{"formula": "trigonal CsMo(SO4)2", "sg": "P-3, trigonal", "xc": "r²SCAN+U", "Pugh ratio (K/G)": 1.45, "longitudinal sound velocity [km/s]": 3.78, "transverse wave speed cT [km/s]": 2.27, "Debye-averaged speed of sound [km/s]": 2.51, "characteristic Debye temperature Θ [K]": 297, "lower limit of lattice thermal conductivity [W/(m K)]": 0.73}
{"formula": "cubic Sr2LuAsO6", "sg": "Fm-3m, cubic", "xc": "DFT (PBEsol)", "electron effective mass m* [m0]": 0.36}
{"formula": "beta-BeO", "case": "uniaxial strain ε = +1% along [110]", "xc": "PET-MAD-S 1.6 (machine-learned potential)", "frequency of the lowest Γ-point optical mode (negative values denote imaginary frequencies) [cm^-1]": 180.4}
{"formula": "trigonal Ba3LaSb2O9", "sg": "P-3m1, trigonal", "xc": "r2SCAN meta-GGA", "reflectance at 450 nm [%]": 11, "reflectance at 550 nm [%]": 11, "reflectance at 633 nm [%]": 13, "reflectance at 650 nm [%]": 12}
{"formula": "monoclinic Ag2CO3", "sg": "C2/c, monoclinic", "xc": "r²SCAN shifted to the HSE06 gap", "theoretical optical absorption onset relative to Eg [eV]": 1.00, "lowest photon energy with direct absorption coefficient α_dir ≥ 10 μm⁻¹ [eV]": 4.67, "α at 589 nm (direct transitions only) [per μm]": 0.00, "ideal PCE at 0.5 μm absorber thickness (direct transitions only) [%]": 4.9}
{"formula": "triclinic C11H15N5S", "sg": "P-1, triclinic", "xc": "r²SCAN+rVV10", "stiffness matrix element C45 [GPa]": 1.1, "stiffness matrix element C46 [GPa]": -1.1, "stiffness matrix element C56 [GPa]": 0.9}
{"formula": "Ni3Se4O10Cl2", "sg": "C2/m", "xc": "r²SCAN+U", "stiffness matrix element C11 [GPa]": 61.3, "stiffness matrix element C12 [GPa]": 28.4, "stiffness matrix element C13 [GPa]": 33.9, "stiffness matrix element C22 [GPa]": 127, "stiffness matrix element C23 [GPa]": 35.7, "stiffness matrix element C33 [GPa]": 86.3}
{"formula": "Y2MgCu4Ga3", "sg": "P-4m2", "xc": "r2SCAN meta-GGA", "density of electronic states at εF [per eV per atom]": 0.55}
{"formula": "In2Ge2O7 (110) contacted by Ni3P (110)", "xc": "r²SCAN+rVV10 with HSE06 band edges", "remark": "this method failed a lab check: a barrier's change between two metals on one substrate", "n-type Schottky barrier height [eV]": 0.57, "p-type Schottky barrier height [eV]": 3.30}
{"formula": "triclinic CaTi4O8", "sg": "P-1, triclinic", "xc": "r²SCAN+U", "electron occupation of the 3d subshell per titanium atom": 2.0, "titanium 3d band centre (filled states only, valence band top at zero) [eV]": -4.60, "electron occupation of the 2p subshell per oxygen atom": 5.0, "oxygen 2p band centre (filled states only, valence band top at zero) [eV]": -4.88}
{"formula": "ScPb2TaO6", "sg": "P4/mmm", "case": "at 4 GPa", "xc": "vdW-DF-cx", "remark": "doubtful", "direction-averaged hole mass mh (harmonic mean) [m0]": 0.473}
{"formula": "V2O3F", "sg": "Imma", "case": "at 600 K", "xc": "r²SCAN+U", "100 × F_cubic/F_harmonic at classical thermal displacements": 21, "four-phonon percentage of the total scattering rate of heat-carrying phonons": 12, "off-diagonal contribution to lattice thermal conductivity in percent": 10}